Na-Li-Sn compound NaLi2Sn (Fm-3m) by DFT (r2SCAN) => reflectance contrast between polarisations at 633 nm 0 points, avg. imaginary dielectric constant from band-to-band transitions (800–2500 nm) 7.5, average 700–1350 nm optical absorption per particle volume for a small spherical nanoparticle in water 26.6 μm² per μm³, average 400–700 nm optical absorption per particle volume for a small spherical nanoparticle in water 10.7 μm² per μm³